Computed values

tetragonal Al2Pt2RhRu (P-4m2) was studied in PET-MAD-S 1.6 (machine-learned potential), where its formation enthalpy equals -0.20 eV atom⁻¹.

orthorhombic Mo3Se8Ta (Imm2) was studied in PET-MAD-S 1.6 (machine-learned potential) (remark: doubtful: it includes the strain energy of another functional's geometry), where its formation enthalpy equals -0.79 eV atom⁻¹.

Within HSE06, tetragonal CaCuIrSi2 (I-4m2) is found to have a formation enthalpy of -0.62 eV atom⁻¹.

Within r²SCAN, hexagonal CoNi6Sb (P-6m2) is found to have a formation enthalpy of 0.01 eV atom⁻¹.